DFT results

We ran r2SCAN meta-GGA on Mn2GeO6 (Pbcn) and found that its unit cell volume is 326.9 Å³, its number of atoms in the cell is 36 and its volume per atom is 9.080 Å³. When NaTlF4 (P4/mmm, no. 123) is calculated with r²SCAN+rVV10, the unit cell volume (6 atoms) is 76.20 Å³ and the volume per atom is 12.70 Å³. When Gd2MoO5 (P6_3/mmc, no. 194) is calculated with r2SCAN meta-GGA, the unit cell volume (Z = 2) is 203.0 Å³ and the volume per atom is 12.69 Å³. We ran DFT-LDA on HfZr2AlN (Cmcm) and found that its unit cell volume is 329.6 Å³, its number of atoms in the cell is 20 and its volume per atom is 16.48 Å³.